AlGaCuNi (F$\bar{4}$3m, no. 216) was studied in HSE06, where its conventional cell volume equals 199.9 Å³ and its number of atoms in the cell equals 16.

Within PBEsol, Ca3Sc3Sn2TaO14 (P321) is found to have a conventional cell volume of 318.3 Å³ and a number of formula units Z of 1.

AlNiCoMn (P4mm, no. 99) was studied in SevenNet-l3i5 (machine-learned potential), where its conventional cell volume (4 atoms) equals 46.64 Å³.

Within SevenNet-l3i5 (machine-learned potential), Ga$_{2}$InAs$_{3}$ (Cm, no. 8) is found to have a conventional cell volume (Z = 4) of 616.8 Å³ and a volume per atom of 25.70 Å³.

SiNH6F2 (P-3) was studied in r2SCAN+D4, where its conventional cell volume (Z = 2) equals 193.8 Å³ and its volume per atom equals 9.690 Å³.

BiLi$_{2}$AsO$_{6}$ (R3, no. 146) was studied in MACE-MPA-0 (machine-learned potential), where its conventional cell volume (hexagonal axes) equals 342.8 Å³, its number of atoms in the cell equals 30 and its volume per atom equals 11.43 Å³.

rock-salt YN was studied in PET-MAD-S 1.6 (machine-learned potential), where its conventional cell volume (8 atoms) equals 118.2 Å³.

Nb$_{3}$TaSi$_{2}$C$_{6}$ (P3m1, no. 156) was studied in PET-OMAD-S (machine-learned potential), where its conventional cell volume equals 153.3 Å³ and its number of atoms in the cell equals 12.